Computed values

TM predicts that MoAsP (Pmn21) has a conventional cell volume (6 atoms) of 103.3 Å³ and a volume per atom of 17.22 Å³.
PBE+U predicts that FeCrF5 (P-1) has a unit cell volume of 190.7 Å³, a number of atoms in the cell of 14 and a volume per atom of 13.62 Å³.
HSE06 predicts that OsAl2B2 (P4/mbm) has a conventional cell volume (Z = 2) of 103.3 Å³.
HSE06+D3(BJ) predicts that Ge2AsPSe2 (P-1) has a volume of the unit cell of 270.5 Å³, a number of formula units Z of 2 and a volume per atom of 22.54 Å³.
HSE06 gives BaCaO2 (P4/mmm) a unit cell volume (4 atoms) of 71.81 Å³.
PBEsol gives NbNi2Si (Fm-3m) a cell volume (Z = 4) of 199.1 Å³.
r²SCAN+rVV10 predicts that Mg7Hg7ZnTcSe8S8 (Pm) has a cell volume (32 atoms) of 801.3 Å³.
r²SCAN+D3(BJ) gives C4Se6 (P21/c) (remark: doubtful: it relaxed to a cell whose proportions differ from the given one's by over 8%) a volume of the conventional unit cell of 442.6 Å³ and a number of formula units Z of 2.
rVV10 predicts that nickel(IV) oxide (NiO2) (P63mc) has a volume of the unit cell of 60.23 Å³ and a number of formula units Z of 2.
MACE-MPA-0 (machine-learned potential) predicts that CsRbPtCl6 (F-43m) has a unit cell volume of 1172 Å³ and a number of formula units Z of 4.
PBE+D3(BJ) gives 3R-MoSSe (R3m) a volume of the unit cell (hexagonal axes, Z = 3) of 165.5 Å³.
PBEsol gives GaAlN2 (P3m1) a unit cell volume of 43.70 Å³ and a number of formula units Z of 1.
PET-OMAD-S+D3(BJ) (machine-learned potential) gives RbKBaSrI6 (R3) a unit cell volume (hexagonal axes) of 1385 Å³ and a number of formula units Z of 3.
PET-MAD-S 1.6 (machine-learned potential) predicts that Zr2RuZn (P4/mmm) has a cell volume of 71.66 Å³, a number of atoms in the cell of 4 and a volume per atom of 17.92 Å³.
r²SCAN gives PdCu4 (P42/m) a cell volume V (Z = 4) of 245.1 Å³.
optB88-vdW predicts that K2Cd2SSe2 (C2/m) has a unit-cell volume (14 atoms) of 417.0 Å³ and a volume per atom of 29.79 Å³.
r²SCAN+rVV10 predicts that NaThS2 (R-3m) has a conventional cell volume (hexagonal axes) of 281.6 Å³ and a number of formula units Z of 3.
r²SCAN gives Ta4GeSiC2 (P-6m2) a unit cell volume of 111.5 Å³ and a number of formula units Z of 1.
r²SCAN gives Sc2Mg2Zn15 (R-3m) a unit cell volume (hexagonal axes, Z = 3) of 882.4 Å³.
PBEsol predicts that Ti4C3 (C2/m) has a unit cell volume (14 atoms) of 157.5 Å³.
r²SCAN+rVV10 gives KNiSn3 (I4mm) a cell volume V (Z = 2) of 245.4 Å³ and a volume per atom of 24.54 Å³.
r²SCAN+U gives BaCu2GeO4 (I41/acd) a cell volume (64 atoms) of 1027 Å³.
LDA gives Al2PAs (R3m) a volume of the conventional unit cell (hexagonal axes, 12 atoms) of 253.7 Å³.
LDA gives Sr3Cr2O8 (R-3m) a unit-cell volume (hexagonal axes) of 506.6 Å³ and a number of formula units Z of 3.